Calculated properties

When Cmcm Gd3NbO7(100) on Cmcm Ta3N5(001) is calculated with r2SCAN+rVV10 with HSE06 band edges (remark: 4f levels left out), the valence-band edge of Gd3NbO7 above that of Ta3N5 is -1.66 eV and the conduction-band edge of Gd3NbO7 above that of Ta3N5 is 0.36 eV. When Cs3SbTe4 [I-43m] is calculated with r2SCAN+rVV10, the CBM effective mass is 0.56 m_e. When Li3BP2O8 [P-1] is calculated with r2SCAN, the elastic constant C11 is 116 GPa, the elastic constant C12 is 52.7 GPa, the elastic constant C13 is 54.6 GPa, the elastic constant C22 is 120 GPa, the elastic constant C23 is 40.7 GPa and the elastic constant C33 is 151 GPa. We ran r2SCAN on Ag2Au3Ga2 [C2/m] and found that its elastic constant C11 is 146 GPa, its elastic constant C12 is 85.6 GPa, its elastic constant C13 is 109 GPa, its elastic constant C22 is 92.6 GPa, its elastic constant C23 is 85.6 GPa and its elastic constant C33 is 183 GPa. We ran r2SCAN on YScCu2Si2 [P-3m1] and found that its L* is 75, its a* is 4, its b* value is 14 and its C*_ab is 14. We ran r2SCAN on Ba2SrMg9 [R-3m] and found that its ε_2 at 3 eV excluding the intraband (Drude) term is 6.3 and its ε_2 at 5 eV excluding the intraband (Drude) term is 1.6. We ran rSCAN on Nb2MoRu4Ag [P4/mmm] and found that its calculated band gap is 0.0 eV. We ran PBEsol on ZrMo3B4 [Pmm2] and found that its density of states within about 0.2 eV of the Fermi energy is 0.372 states/eV per atom, its G_Hill is 184.4 GPa, its Young's modulus (Voigt–Reuss–Hill average) is 452.7 GPa, its Voigt-Reuss-Hill Poisson ratio ν_VRH is 0.228, its isotropic aggregate V_P is 8.034 km s⁻¹ and its polycrystalline transverse sound velocity is 4.771 km s⁻¹. We ran r2SCAN on AgCrO4 [P21/c] and found that its Curie–Weiss temperature is -205 K. When Pd6Zn2Si [P-62m] is calculated with HSE06, the calculated band gap is 0.0 eV. When Sb2SeS2 [Pnma] is calculated with r2SCAN with spin–orbit coupling (remark: The undoped crystal's own electrons and holes change the coefficient by 10 μV/K or more up to 10¹⁸ per cm³ at 600 K and up to 10¹⁹ at 900 K, and the second set's often at heavier doping and lower temperature too. Those values, of which some even have their sign reversed, hang on the gap, and on giving electrons and holes the same relaxation time. r2SCAN usually makes a gap too narrow. HSE06 gives these bands a gap of 0.73 eV), the thermoelectric power of the undoped crystal parallel to the c axis at room temperature is 442 uV/K, the thermoelectric power of the undoped crystal parallel to the c axis at 600 K is 200 uV/K and the thermoelectric power of the undoped crystal parallel to the c axis at 900 K is 90 uV/K. We ran r2SCAN+rVV10 on ordered Sn0.625Ge0.375O [P4mm] (P4mm chemical order, 33% hetero-pairs) and found that its formation energy from the elements is -1.3 eV atom⁻¹. We ran HSE06 on S-site As in lanthanum disulphide (LaS2) [Pnma] (4c position, (x, y, z) = (0.39, 0.25, 0.14)) and found that its (+/−) thermodynamic transition level above the valence band edge is 0.45 eV and its (+/−) thermodynamic transition level below the conduction band edge is 0.85 eV. When Sc3Bi2Sb [Immm] is calculated with r2SCAN+rVV10, the volume is 26 Å^3/atom. We ran r2SCAN+rVV10 on melt-quenched amorphous silicon aluminum oxynitride (Si0.58Al0.42O0.768N0.681) (remark: a learned potential made the glass) and found that its optical dielectric constant is 3.29 and its static dielectric constant κ is 8.69. When Mg3ZrPt2 [Pmc21] is calculated with r2SCAN (remark: metallic, and in good metals electrons carry most of the heat), the B/G is 3.58, the longitudinal wave speed c_L is 4.06 km s⁻¹, the shear-wave speed c_s is 1.83 km s⁻¹, the mean sound velocity v_m is 2.07 km s⁻¹, the Debye temperature T_D is 232 K and the κ_L,min is 0.61 W m⁻¹ K⁻¹. When Ta2WTi [Fm-3m] (constrained to the Ta2WRu lattice) is calculated with LDA (VWN), the density of states within about 0.2 eV of the Fermi energy is 1.378 states/eV per atom. We ran r2SCAN+rVV10 on PdAu2Bi2Sb2 [C2/m] and found that its average Bader charge of Pd is -0.46 e, its average Bader charge of Au is -0.54 e, its average Bader charge of Bi is 0.46 e and its average Bader charge of Sb is 0.31 e. We ran r2SCAN on La2CoGaC [P4/mmm] and found that its elastic constant C11 is 157 GPa, its elastic constant C12 is 39.3 GPa, its elastic constant C13 is 31.9 GPa, its elastic constant C33 is 233 GPa, its elastic constant C44 is 35.9 GPa and its elastic constant C66 is 23.1 GPa. When TiFePtAl [F-43m] is calculated with r2SCAN, the G-modulus is 83.8 GPa, the E-modulus is 217 GPa, the Poisson's ratio is 0.30, the mass per unit volume is 9.73 g/cc, the inverse volume compressibility is 179 GPa and the elastic anisotropy (universal index) is 0.50. When the Ca4Pt3Ag (10-10) surface [R-3m] (film 7.1 angstroms in thickness) is calculated with r2SCAN, the electron work function is 3.0 eV. We ran HSE06 on ScPuI4 [P2/m] and found that its calculated minimum vertical gap between the valence and conduction bands is 0.55 eV. When Sc3In3YN7 [R3m] is calculated with r2SCAN (remark: without LO-TO splitting), the highest optical phonon frequency at Γ is 625 cm⁻¹. We ran MGGAC on PdNiGe [P4/nmm] (-1.5% isotropic strain within the (110) plane) and found that its density of states within about 0.2 eV of the Fermi energy is 0.161 states/eV per atom.